Formula, Symmetry, Method, Energy separation between the two highest valence bands [eV]
orthorhombic Mg14CdZnO16, #47, DFT (r2SCAN), 0.77
monoclinic Li3Dy2ErSe6, #12, DFT (r2SCAN), 0.00
orthorhombic ruthenium diselenide (RuSe2), #58, DFT (r2SCAN), 0.12
PoCl, C2/m, r2SCAN+rVV10, 0.49
rhombohedral Ca3La4O9, #146, DFT (r2SCAN), 0.10
orthorhombic CsPr2Ag3Te5, #63, r2SCAN+rVV10, 0.07
rhombohedral Bi6TeO12, #148, DFT (r2SCAN), 0.00
orthorhombic Ba2Ga2O5, #74, DFT (r2SCAN), 0.00